| crystal | symmetry | system | theory | result |
|---|---|---|---|---|
| rhombohedral cesium tin fluoride (CsSnF3) | R3c, #161 | - | DFT (PBEsol) | lowest ω_opt(Γ) (< 0 if imaginary) 53.93 1/cm; mean high-frequency relative permittivity 2.836; long-wavelength index of refraction (isotropic average) 1.684; birefringence (ne − no) 0.004 |
| tetragonal CuScSe2 | P-421m, #113 | on the lattice of ScCuS2 | r2SCAN meta-GGA | lowest ω_opt(Γ) (< 0 if imaginary) 69.23 1/cm |
| trigonal As6Ga5In | P31m, #157 | -1.5% uniaxial strain along [11-20] | DFT (PBEsol) | lowest ω_opt(Γ) (< 0 if imaginary) 49.45 1/cm |
| Zr7Cr | Cmmm | - | DFT (PBEsol) | lowest ω_opt(Γ) (< 0 if imaginary) 46.36 1/cm |